At the r²SCAN level, CeCd3P3 (P63/mmc) shows a mean Bader charge (Ce) of 1.68 e, a mean Bader charge (Cd) of 0.61 e and a mean Bader charge (P) of -1.17 e.